DFT results

Crystal & Space group & Theory & Result \\
\hline
AsMo$_2$VW$_6$ & P4/nmm & r2SCAN meta-GGA & cell volume 313.6 Å³; number of atoms in the cell 20 \\
Se & Pmma & DFT-LDA & cell volume V 85.59 Å³; number of atoms in the cell 4 \\
BiCd$_2$GaO$_6$ & R3 & r2SCAN meta-GGA & unit cell volume (hexagonal axes, 30 atoms) 365.8 Å³ \\
Ni$_9$O$_{17}$Sr$_4$ & C2 & PBE+U & unit cell volume (60 atoms) 763.8 Å³ \\
inverse perovskite InNSc$_3$ & - & GGA-PBEsol & unit-cell volume 86.34 Å³; number of formula units Z 1 \\
D022 Al$_3$Nb & - & PET-OMAD-S (machine-learned potential) & unit cell volume (Z = 2) 125.2 Å³ \\
Cu2ZnSnS4 & I-4 & GGA-PBE & volume of the unit cell 328.0 Å³; number of formula units Z 2 \\
NO$_2$ScTi & I2$_1$2$_1$2$_1$ & r2SCAN+D3(BJ) & unit-cell volume (Z = 4) 212.8 Å³ \\
beta-AgI & P6$_3$mc & revPBE & volume of the unit cell (4 atoms) 153.7 Å³ \\
beta-NaFeO2-type MgN$_2$Si & - & PET-OMAD-S (machine-learned potential) & unit cell volume (Z = 4) 170.8 Å³ \\
Ag$_2$GeSSe$_3$Zn & Cm & r2SCAN meta-GGA & cell volume 382.5 Å³; number of formula units Z 2 \\
CoGa$_8$Zr$_2$ & P4/mmm & r2SCAN meta-GGA & unit-cell volume 179.1 Å³; number of atoms in the cell 11 \\
Ca$_3$Mg$_3$Na$_3$PSb$_2$Te$_3$ & P31m & r2SCAN meta-GGA & unit cell volume (15 atoms) 428.7 Å³; volume per atom 28.58 Å³ \\
HISeTi & Cm & rVV10 & volume of the conventional unit cell (Z = 2) 153.3 Å³ \\
AsNbPTa & Imm2 & PET-MAD-S 1.6 (machine-learned potential) & cell volume 133.2 Å³; number of atoms in the cell 8 \\
CaLiN & R$\bar{3}$m & r2SCAN meta-GGA & volume of the conventional unit cell (hexagonal axes, Z = 6) 240.8 Å³ \\